First-principles data

Zr4O7(O2) [P1, No. 1]
functional: r2SCAN with independent particles and G0W0's gap, at long wavelengths
long-wave birefringence by independent particles: 0.053
long-wave refractive index by independent particles: 2.11

Lu2CuMnO6 [P21/c, No. 14]
functional: r2SCAN+U with independent particles and r2SCAN+U's gap, at long wavelengths
long-wave birefringence by independent particles: 0.104
long-wave refractive index by independent particles: 2.53